First-principles data

Ba$_3$MgO$_4$ (space group #167) by DFT-PBEsol -> mean electron effective mass 0.49 m_e
barium zirconium selenide (BaZrSe$_3$) (space group #62) by r2SCAN+rVV10 -> mean electron effective mass 0.37 m_e
CsZnScF$_6$ (space group #149) by DFT (LDA) -> mean electron effective mass 0.63 m_e
Al$_3$H$_7$S (space group #156) by r2SCAN+rVV10 -> mean electron effective mass 1.30 m_e
K$_3$InNb$_2$O$_8$ (space group #164) by SCAN+rVV10 -> mean electron effective mass 0.94 m_e
BeCdSi$_2$As$_4$ (space group #82) by WC -> mean electron effective mass 0.24 m_e
BaLa4Ti4O15 (space group P-3c1) by DFT (r2SCAN) -> mean electron effective mass 2.90 m_e
Cs3KAu4 (space group Im-3m) by DFT (r2SCAN) -> mean electron effective mass 0.28 m_e
La$_2$WO$_6$ (space group #13) by DFT (r2SCAN) -> mean electron effective mass 4.80 m_e
Cu$_2$NpBr$_6$ (space group #14) by r2SCAN+rVV10 -> mean electron effective mass 47.00 m_e
Mo2O2ICl7 (space group P1), at 1 GPa by hybrid DFT (HSE06) -> mean electron effective mass 1.40 m_e
Fr$_4$RhO$_5$ (space group #79) by DFT (r2SCAN) -> mean electron effective mass 16.00 m_e
Na$_4$BiH (space group #12) by r2SCAN+rVV10 -> mean electron effective mass 0.42 m_e
CaMgSe$_2$ (space group #123) by DFT (r2SCAN) -> mean electron effective mass 0.31 m_e
Fe$_2$SnCl$_8$ (space group #12) by r2SCAN+U+rVV10 -> mean electron effective mass 11.00 m_e
Cu$_2$GaBS$_4$ (space group #82) by DFT-PBEsol -> mean electron effective mass 0.27 m_e